DFT results

Task: estimate the DFT (PBEsol) result for Sr2CuSb2O8 [C2/m] (constrained to the Sr2CuP2O8 lattice) (remark: doubtful: two programs disagree under PBEsol).
Answer: net magnetic moment μ 0.08 μB/atom

Q: What does hybrid DFT (HSE06) give for C on Si's site next to F on C's site in 4H-SiC [P63mc]?
A: The E_bind for Fermi level at the valence band maximum (energy cost of separating the pair) is 1.77 eV, the E_bind for Fermi level in the middle of the gap (energy cost of separating the pair) is 1.53 eV, the E_bind for Fermi level at the conduction band minimum (energy cost of separating the pair) is 2.39 eV and the E_bind for neutral defects (energy cost of separating the pair) is 2.22 eV.

Task: estimate the r2SCAN+rVV10 result for melt-quenched amorphous Si–Al–Ti–O (20.5 at.% Si, 11.6 at.% Al, 3.2 at.% Ti and 64.7 at.% O) (remark: a learned potential made the glass; this method failed its lab check; its conductivities tend to be low).
Answer: Allen-Feldman thermal conductivity at 100 K 0.449 W/mK, Allen-Feldman thermal conductivity at 150 K 0.632 W/mK, Allen-Feldman thermal conductivity at 200 K 0.762 W/mK, Allen-Feldman thermal conductivity at 250 K 0.856 W/mK, Allen-Feldman thermal conductivity at 400 K 1.02 W/mK and Allen-Feldman thermal conductivity at 500 K 1.08 W/mK

In the lab, Sb2S3 (Pnma) shows a band gap of 1.7 eV (0 K).
Q: What does hybrid DFT (HSE06) give for antimony(III) sulfide [P21/m]?
A: The theoretical Eg is 1.62 eV.

Q: What does r2SCAN+rVV10 give for a (011) slab of HgSn7S8 [Pmc21]?
A: The surface energy per unit area is 0.35 J/m2.

Q: What does DFT (r2SCAN) give for BaMg3Ag2 [P6/mmm]?
A: The volume is 25.5 A^3/atom.

Task: estimate the DFT (r2SCAN) result for ScHfSi4 [Amm2].
Answer: average atomic basin volume of scandium from Bader analysis 10.5 Å³, average atomic basin volume of hafnium from Bader analysis 13.6 Å³ and average atomic basin volume of silicon from Bader analysis 18.7 Å³

Task: estimate the r2SCAN+rVV10 result for thorium oxide telluride [P4/nmm].
Answer: nearest-neighbour Th–O distance 2.43 Å and nearest-neighbour Th–Te distance 3.28 Å

Task: estimate the DFT (r2SCAN) result for SrCaZn2In2 [P-3m1].
Answer: interband contribution to ε2 at 0.5 eV 9.1, interband contribution to ε2 at 0.75 eV 25, interband contribution to ε2 at 1 eV 23, interband contribution to ε2 at 1.25 eV 33, interband contribution to ε2 at 1.5 eV 32 and interband contribution to ε2 at 2 eV 20

Q: What does DFT (r2SCAN) give for W2Rh9Pt [P4/mmm]?
A: The ρλ figure of merit along the worst transport axis is 14.4 ×10⁻¹⁶ Ω m².

Task: estimate the DFT (r2SCAN) result for ZrCrP [I4/mmm].
Answer: ρλ figure of merit along the worst transport axis 19.9 ×10⁻¹⁶ Ω m²

Task: estimate the DFT (r2SCAN) result for TaCo3B2 [Imma].
Answer: C11 523 GPa, C12 128 GPa, C13 201 GPa, C22 575 GPa, C23 160 GPa and C33 516 GPa

Task: estimate the DFT (r2SCAN) result for Na5ErMo4O16 [I41/a].
Answer: modulus of elasticity in shear 24.6 GPa, modulus of elasticity in tension 64.6 GPa, ν 0.31, theoretical density 4.22 g/cm3, inverse volume compressibility 57.4 GPa and universal anisotropy 0.22

Q: What does r2SCAN+rVV10 give for Tl3MnPa2S6 [C2/m]?
A: The absolute local spin moment on Mn including SOC is 4.32 μ_B and the absolute local spin moment on Pa including SOC is 0.83 μ_B.

Task: estimate the DFT (r2SCAN) result for ditantalum carbide [Pbcn].
Answer: mean phonon frequency ⟨ω⟩ for Ta atoms 155 1/cm and mean phonon frequency ⟨ω⟩ for C atoms 641 1/cm

Q: What does DFT (r2SCAN) give for La2Rh2H5 [Imma]?
A: The interband contribution to ε2 at 3 eV is 7.4 and the interband contribution to ε2 at 5 eV is 6.0.

Task: estimate the DFT (r2SCAN) result for Ca4AuGa [C2/c].
Answer: ratio of absorption cross-section to particle volume for a small sphere suspended in water at wavelengths of 400 to 700 nm 49 μm²/μm³ and ratio of absorption cross-section to particle volume for a small sphere suspended in water at wavelengths of 700 to 1350 nm 6.0 μm²/μm³

Q: What does DFT (r2SCAN) give for LaNi2Zn5 [Immm]?
A: The zz component of the La electric-field-gradient tensor in its principal axis system is 9.99 ×10²¹ V/m², the (Vxx − Vyy)/Vzz at the La site is 0.35, the magnitude of e²qQ/h at the La site is 49.8 MHz, the highest La NQR frequency is 10.5 MHz, the zz component of the Ni electric-field-gradient tensor in its principal axis system is 0.83 ×10²¹ V/m² and the (Vxx − Vyy)/Vzz at the Ni site is 0.54.

Task: estimate the DFT (r2SCAN) result for LaCo2Ni3 [Cmmm].
Answer: saturation magnetisation μ_0M_s 0.59 T and degree of spin polarisation at the Fermi energy -46 %

Q: What does DFT (r2SCAN) give for Tl3CdNp2O9 [P-3m1]?
A: The total spin magnetic moment with spin-orbit coupling is 0.94 μB per formula unit.

Task: estimate the DFT (r2SCAN) result for Fr2RbHg2F7 [I4/mmm].
Answer: E(VB) − E(VB−1) 0.00 eV

Task: estimate the r2SCAN+rVV10 result for Hg2CdS3 [Cmc21].
Answer: m*h,b 0.86 m₀, a-axis hole mass mh,a 0.88 m₀ and mh* along c 1.3 m₀

Task: estimate the phonons at Γ and the response to a field (r2SCAN) result for Mg3CdO4 [Pmn21].
Answer: static relative permittivity supplied to AMSET 6.6 and ħω_po 73 meV

Q: What does hybrid DFT (HSE06) give for SrGeS2 [Pmc21]?
A: The theoretical Eg is 1.36 eV.

Q: What does hybrid DFT (HSE06) give for a 2D form of TeSe2?
A: The ionization energy is 6.01 eV.

Task: estimate the DFT (r2SCAN) result for Zn3NF3 [Pm-3m].
Answer: (Vxx − Vyy)/Vzz at the F site 0.00

Q: What does r2SCAN with HSE06 band edges give for the V_Se defect in MgZn3Se4 [I-42m] (defect formation energy minimized over growth conditions)?
A: The defect formation energy with EF halfway between the VBM and CBM is 1.91 eV.

Q: What does r2SCAN+rVV10 give for Ru3AlSb4 [Pm]?
A: The volume is 19.4 A^3/atom.

Q: What does r2SCAN+rVV10 give for Cs(NH3)2Te [C2/c]?
A: The ratio of absorption cross-section to particle volume for a small sphere suspended in water at wavelengths of 400 to 700 nm is 1.8 μm²/μm³ and the ratio of absorption cross-section to particle volume for a small sphere suspended in water at wavelengths of 700 to 1350 nm is 15 μm²/μm³.

Task: estimate the DFT (r2SCAN) result for BaAu11Zn [C2/m].
Answer: Ba 5d projected DOS at the Fermi level (states/eV per Ba atom) 0.36, Au 5d projected DOS at the Fermi level (states/eV per Au atom) 0.080 and Zn 3d projected DOS at the Fermi level (states/eV per Zn atom) 0.007

Q: What does DFT (r2SCAN) give for a disordered solid solution of CuAlSSe [I-42d]?
A: The enthalpy of mixing is 8.1 meV/atom, the regular solution parameter Ω is 0.065 eV per shared site, the theoretical density is 4.20 g/cm3 and the relative volume deviation from Vegard's law is -0.1 %.

Q: What does DFT (r2SCAN) give for Ti2Fe3Sb2 [R3m]?
A: The ρλ figure of merit along the worst transport axis is 137 ×10⁻¹⁶ Ω m².